Computed values

HISS predicts that Y4Se3STe2 (C2) has a unit cell volume of 632.7 Å³ and a number of formula units Z of 2. r2SCAN-L predicts that Zr6Ge2Al (P-62m) has a cell volume of 185.8 Å³, a number of atoms in the cell of 9 and a volume per atom of 20.64 Å³. PBE predicts that GePbC2 (R3m) has a volume of the conventional unit cell (hexagonal axes, 12 atoms) of 218.4 Å³ and a volume per atom of 18.20 Å³. r²SCAN gives YLa2O2 (I4/mmm) a unit cell volume of 293.7 Å³, a number of atoms in the cell of 10 and a volume per atom of 29.37 Å³. MACE-MPA-0 (machine-learned potential) gives Li3Cu3PAs (P3m1) a conventional cell volume of 112.4 Å³, a number of formula units Z of 1 and a volume per atom of 14.05 Å³. r2SCAN+U predicts that FeWO4 (Cmmm) has a cell volume V of 131.4 Å³, a number of atoms in the cell of 12 and a volume per atom of 10.95 Å³. r²SCAN gives Pt3SmSi (P4mm) a cell volume of 90.00 Å³ and a number of atoms in the cell of 5. SOGGA predicts that AuInS2 (P-4m2) has a unit-cell volume of 93.09 Å³ and a number of formula units Z of 1.